Task: estimate the PBE0 result for the point defect Cuᵢ in α-quartz silicon(IV) oxide [P3₂21, #154].
Answer: (2+/+) thermodynamic transition level above the valence band edge 1.76 eV

Task: estimate the HSE06 result for ZrNb₂WO₄(AsO₄)₄ [I4, #79].
Answer: Nv*K* for holes (HSE06) 3.3, smallest eigenvalue of the HSE06 hole effective mass tensor 2.96 m_0, mh* in the heaviest direction (HSE06) 6.23 m_0, minimum same-k energy spacing between the topmost valence band and the next near the valence band maximum in HSE06 0.01 eV, assured valence-band Fermi surface complexity factor Nv*K* from HSE06 2.3 and assured DOS mass md* for holes from HSE06 6.16 m_0

Q: What does r2SCAN give for K₂HfOsO₆ [Fm3̄m, #225]?
A: The computed band-gap energy is 0.00 eV.

Q: What does r2SCAN give for NH₄LiBeF₄ [Pna2₁, #33]?
A: The shear modulus is 14.7 GPa, the elastic modulus is 38.9 GPa, the transverse contraction ratio is 0.32, the ρ_calc is 1.84 g/cc, the hydrostatic bulk modulus is 36.0 GPa and the AU is 0.24.

Task: estimate the r2SCAN with HSE06 band edges result for the point defect Va_Ge in Cu₂CdGeSeS₃ [Cm, #8].
Answer: unpaired electron number in the q = +2 state 0.00, unpaired electron number in the q = +1 state 1, unpaired electron number in the q = 0 state 0.00, unpaired electron number in the q = -1 state 3 and unpaired electron number in the q = -2 state 2

Q: What does r2SCAN give for Na₃MoO₄Cl [P4/nmm, #129] (calculated at 300 K)?
A: The wavenumber below which modes carry 50% of the heat in a polycrystal with 100 nm grains is 67 cm^-1.

Task: estimate the r2SCAN+U result for NaAlVF₆ [P3̄1c, #163].
Answer: EFG asymmetry (V) 0.00, absolute value of the nuclear quadrupole coupling constant of vanadium 1.83 MHz, maximum vanadium nuclear quadrupole resonance (NQR) frequency 0.392 MHz, Vzz(F) -6.07 ×10²¹ V/m² and EFG asymmetry (F) 0.82

Q: What does LDA give for MgCd₂S₃ [P3̄m1, #164] (biaxially strained by -1% in the (0001) plane)?
A: The ΔE vs. the undeformed cell is 1.782 meV per atom and the avg. in-plane stress (+ = tension) is -1.524 GPa.

Q: What does r2SCAN+rVV10 give for rock-salt lanthanum monoarsenide [Fm3̄m, #225]?
A: The averaged La self-IFC is 108 N/m and the averaged As self-IFC is 88 N/m.

Task: estimate the r2SCAN result for RhCuSn₄ [I4/mcm, #140].
Answer: formation energy -0.12 eV/atom

Q: What does r2SCAN give for Rb2K(CO3)2 [C2/m]?
A: The net magnetization is 0.09 μB/atom.

Task: estimate the r2SCAN with HSE06 band edges result for a Sc contact to In₂AsP(110) (remark: this method failed a lab check: a barrier's change between two contacts on one III–V crystal; this method failed a lab check: a barrier's change between two nitrides or other such compounds on Si or Ge).
Answer: ΦBn -0.08 eV and ΦBp 0.83 eV